DFT results

With Boltzmann equation in PBEsol, we obtain for MoO(PO$_4$) in Cc (temperature: 300) a mean relative phonon linewidth at 300 K (BTE, PBEsol) of 2.00 % and a fraction of lattice thermal conductivity due to wave-like tunneling at 300 K from the Boltzmann transport equation with PBEsol of 7.36 %.